Computed values

When monoclinic Bi4AuAg3Sr4 (#8) is calculated with GGA-PBEsol, the volume of the unit cell (24 atoms) is 679.7 Å³ and the volume per atom is 28.32 Å³. When rhombohedral Bi2LiSbO6 (#146) is calculated with r²SCAN+rVV10, the volume of the unit cell (hexagonal axes, 30 atoms) is 388.2 Å³. When CaGa2Te4 (I422) is calculated with r²SCAN+rVV10, the volume of the unit cell (Z = 2) is 432.6 Å³. When Sn2SiS6 (C2/c) is calculated with r²SCAN+rVV10, the volume of the unit cell (36 atoms) is 929.2 Å³. We ran r²SCAN on Sr2La2Ag2SeS5 (Cm) and found that its volume of the unit cell is 616.2 Å³, its number of formula units Z is 2 and its volume per atom is 25.67 Å³. When orthorhombic CuAuCsBr3 (#40) is calculated with GGA-PBE, the volume of the unit cell (Z = 4) is 833.6 Å³. We ran r²SCAN+rVV10 on cubic BeSr3O4 (#215) and found that its volume of the unit cell (8 atoms) is 131.6 Å³. We ran r²SCAN+rVV10 on CdZnTe2 (P-4m2) and found that its volume of the unit cell is 124.9 Å³ and its number of formula units Z is 1. When orthorhombic TlSrRb2Sb2 (#26) is calculated with r²SCAN+rVV10, the volume of the unit cell (12 atoms) is 440.9 Å³. We ran r²SCAN on MgPdAs (F-43m) and found that its volume of the unit cell is 220.0 Å³ and its number of formula units Z is 4. When orthorhombic Sn8AuCu (#21) is calculated with SevenNet-0 (machine-learned potential), the volume of the unit cell (20 atoms) is 509.1 Å³ and the volume per atom is 25.45 Å³. When AuAgO2 (Pmna) is calculated with r²SCAN, the volume of the unit cell is 117.3 Å³, the number of formula units Z is 2 and the volume per atom is 14.66 Å³.